## AsGeHg2P3Sn (No. 1)
DFT-HSE06 results
unit-cell volume: 195.7 Å³
number of atoms in the cell: 8